Simulation summary

Compound	Space group	Functional	Result
Sr₂LaRuO₆	P2₁/c	DFT-r2SCAN	volume of the unit cell (Z = 2) 293.4 Å³; volume per atom 14.67 Å³
TiPdPb	F4̄3m	SCAN	volume of the unit cell (12 atoms) 241.7 Å³
NdOCl	P4/nmm	r2SCAN+rVV10	volume of the unit cell 110.1 Å³; number of atoms in the cell 6; volume per atom 18.35 Å³
Y₃RhPt₂Zn₃	P6̄2m	DFT-r2SCAN	volume of the unit cell 173.6 Å³; number of atoms in the cell 9
Mn₆O₁₁F	Amm2	r2SCAN+U	volume of the unit cell 343.1 Å³; number of atoms in the cell 36; volume per atom 9.530 Å³
CrMn₆Ga₃	P2₁/m	DFT-r2SCAN	volume of the unit cell (Z = 2) 290.2 Å³; volume per atom 14.51 Å³
MgZrPdAl	F4̄3m	OFR2	volume of the unit cell (Z = 4) 280.7 Å³
CuFeC₂O₆	R3̄	DFT-PBE	volume of the unit cell (hexagonal axes, Z = 3) 295.2 Å³
Hf₂MoC₃	P6₃/mmc	DFT-r2SCAN	volume of the unit cell (12 atoms) 139.2 Å³; volume per atom 11.60 Å³
TcMnB	P6₂22	DFT-r2SCAN	volume of the unit cell 192.8 Å³; number of formula units Z 6; volume per atom 10.71 Å³
Cd₂HgZnSe₄	P4̄m2	AM05	volume of the unit cell 219.8 Å³; number of formula units Z 1
CsCl-type PdBe	-	DFT-r2SCAN	volume of the unit cell 22.24 Å³; number of atoms in the cell 2